| Crystal | Space group | Functional | Result |
|---|---|---|---|
| Al2BaTe4 | P4/nbm | r2SCAN+rVV10 | unit cell volume 490.6 Å³; number of atoms in the cell 14 |
| Cd4S2Se3Zn | Imm2 | DFT (PBEsol) | conventional cell volume 506.9 Å³; number of formula units Z 2 |
| Ni7Au | Fm-3m | DFT (PBEsol) | unit-cell volume 361.1 Å³; number of atoms in the cell 32 |
| Cd2Hg8SSe3Te6 | Pm | r2SCAN meta-GGA | cell volume V (20 atoms) 654.7 Å³ |
| CrN3NbTi | P3m1 | DFT (PBEsol) | cell volume V (Z = 1) 56.50 Å³; volume per atom 9.417 Å³ |
| AgAu3Cs4 | Pmm2 | MACE-MPA-0 (machine-learned potential) | volume of the unit cell (Z = 1) 349.3 Å³ |
| Pb2ZrSnO6 | Pmm2 | DFT (PBEsol) | cell volume V (Z = 1) 141.2 Å³; volume per atom 14.12 Å³ |
| LaO4Y | Cm | r2SCAN meta-GGA | unit-cell volume 169.7 Å³; number of formula units Z 2 |